Simulation summary

According to r2SCAN, Ni3Sn4 with Ga on 1 of 12 Sn sites has a reaction volume change ΔV/V_0 (elements → compound) of -12.15 %, a heat of formation of -0.2425 eV/atom and an energy above the convex hull of competing phases of 0.0178 eV/atom.